DFT results

Formula, Symmetry, Functional, Result
Cu2NiF9, C2, r²SCAN+U, elastic stiffness C11 115 GPa; elastic stiffness C12 7.8 GPa; elastic stiffness C13 64.0 GPa; elastic stiffness C22 115 GPa; elastic stiffness C23 67.5 GPa; elastic stiffness C33 148 GPa
ZnMgSe₂, No. 31, r²SCAN+rVV10 and r²SCAN, elastic stiffness C44 31.8 GPa; elastic stiffness C55 30.7 GPa; elastic stiffness C66 12.8 GPa
Ba4As2O, P21/m, r²SCAN+rVV10, elastic stiffness C11 46.0 GPa; elastic stiffness C12 14.2 GPa; elastic stiffness C13 21.9 GPa; elastic stiffness C22 42.0 GPa; elastic stiffness C23 13.6 GPa; elastic stiffness C33 73.0 GPa
In₅AgSr₆, No. 65, r2SCAN, elastic stiffness C11 60.6 GPa; elastic stiffness C12 6.5 GPa; elastic stiffness C13 24.4 GPa; elastic stiffness C22 62.2 GPa; elastic stiffness C23 23.6 GPa; elastic stiffness C33 45.7 GPa
RhCu2Zn6, C2/m, r2SCAN, elastic stiffness C44 74.3 GPa; elastic stiffness C55 38.5 GPa; elastic stiffness C66 72.4 GPa; elastic stiffness C15 25.2 GPa; elastic stiffness C25 4.1 GPa; elastic stiffness C35 -24.6 GPa
In₃Pd₂Mg₂, No. 12, r2SCAN, elastic stiffness C46 1.4 GPa
Y₆SbP₃S₂, No. 12, r2SCAN, elastic stiffness C46 -7.7 GPa
TbTlP₂Se₆, No. 4, r²SCAN+rVV10, elastic stiffness C44 21.6 GPa; elastic stiffness C55 13.4 GPa; elastic stiffness C66 19.0 GPa; elastic stiffness C15 0.6 GPa; elastic stiffness C25 2.2 GPa; elastic stiffness C35 2.7 GPa